Computed values

1. ordered BaTa2Se1.5S2.5 (Pm, #6): HSE06 with spin-orbit coupling minimum direct gap minus fundamental gap from HSE06 with spin-orbit coupling 0.16 eV, SOC-induced band gap narrowing (HSE06) 0.00 eV
2. BiInS2 (R-3m, #166): HSE06 with spin-orbit coupling minimum direct gap minus fundamental gap from HSE06 with spin-orbit coupling 0.03 eV, SOC-induced band gap narrowing (HSE06) -0.27 eV